First-principles data

FeSO4 [Pnma] was studied in r2SCAN+U, where its magnetic moment equals 0.0 μB/atom.

FeIrO<sub>4</sub> [I4<sub>1</sub>md, #109] was studied in vdW-DF, where its magnetic moment equals 0.0 μB/atom.

H<sub>2</sub>N<sub>2</sub>O<sub>4</sub>Si<sub>3</sub> [Cc, #9] was studied in r2SCAN+rVV10, where its magnetic moment equals 0.0 μB/atom.

Within r2SCAN+U, KMnH2BP2O9 [P21/c] is found to have a magnetic moment of 0.0 μB/atom.

Within rev-vdW-DF2, HfNTa<sub>2</sub> [Immm, #71] is found to have a magnetic moment of 0.0 μB/atom.

TiAl3-type Pd<sub>3</sub>V was studied in DFT-LDA, where its magnetic moment equals 0.0 μB/atom.

Within rev-vdW-DF2, ZrMnNi4Te6 [Pm] is found to have a magnetic moment of 0.1 μB/atom.

Within BEEF-vdW, Mn2Pd4InSn [R-3m] (spins alternating (0001) planes) is found to have a magnetic moment of 0.0 μB/atom.

Within r2SCAN+rVV10, HgMgSeTe [R3m, #160] is found to have a magnetic moment of 0.0 μB/atom.

Ti4NbCo [C2/m] was studied in r²SCAN, where its magnetic moment equals 0.1 μB/atom.

Within r2SCAN+U, AlFe<sub>2</sub>O<sub>4</sub> spinel [Fd-3m, #227] is found to have a magnetic moment of 0.0 μB/atom.

GaNSr<sub>2</sub>Zn [P2<sub>1</sub>/m, #11] was studied in r²SCAN, where its magnetic moment equals 0.0 μB/atom.

PuS<sub>4</sub>Tl<sub>4</sub> [C2/m, #12] was studied in r2SCAN+rVV10, where its magnetic moment equals 0.4 μB/atom.

Within r²SCAN, VCoRhCu [F-43m] is found to have a magnetic moment of 0.0 μB/atom.

HgSn<sub>8</sub> [Pmm2, #25] was studied in r2SCAN+rVV10, where its magnetic moment equals 0.0 μB/atom.

NiMo3Te3 [C2/m] was studied in vdW-DF-cx, where its magnetic moment equals 0.0 μB/atom.

FeRu5Al4 [P4/mmm] was studied in r²SCAN, where its magnetic moment equals 0.0 μB/atom.

Ca<sub>3</sub>GeHf<sub>2</sub> [Pm, #6] was studied in r²SCAN (remark: the magnetic order is undecided), where its magnetic moment equals 0.1 μB/atom.

MgOsSnZr [F-43m, #216] was studied in r2SCAN+rVV10, where its magnetic moment equals 0.0 μB/atom.

The (11-20) surface of SrMnF6 [R-3m] (7.1 Å film) was studied in HSE, where its magnetic moment equals 0.4 μB/atom.

CaHfO [F-43m, #216] was studied in r²SCAN, where its magnetic moment equals 0.0 μB/atom.

Within r2SCAN+U, Mn<sub>5</sub>O<sub>24</sub>P<sub>6</sub>Sn [P1, #1] is found to have a magnetic moment of 0.1 μB/atom.

Within WC, CsHoSe<sub>2</sub> [R-3m, #166] is found to have a magnetic moment of 1.0 μB/atom.

AgTiWO6 [C2/c] was studied in r²SCAN, where its magnetic moment equals 0.0 μB/atom.